DFT results

Formula & Symmetry & Theory & Result \\
\hline
PdIn3 & Cmcm & r2SCAN & unit cell volume 366.2 Å³; number of formula units Z 4 \\
In$_4$As$_3$Sb & #115 & PET-OMAD-S (machine-learned potential) & unit cell volume 238.2 Å³; number of formula units Z 1 \\
Au & - & EAM (force field) & unit cell volume (4 atoms) 67.42 Å³ \\
CsGdS2 & R-3m & HSE06 & unit cell volume (hexagonal axes) 358.5 Å³; number of formula units Z 3 \\